DFT results

DD-RSH-CAM, as a correction to r2SCAN run on orthorhombic AlGa2N3 [Imm2], (010) facet finished: surface EA (DD-RSH-CAM) = 2.70 eV, ionisation energy of the most stable surface (DD-RSH-CAM) = 7.03 eV